Simulation summary

1T-Li2NiO2
functional: r2SCAN+U (on a learned potential's structures, which DFT didn't relax again where its forces were small, with any size correction from that potential's own relaxations)
diffusion barrier of interstitial copper along the most favourable path: 0.881 eV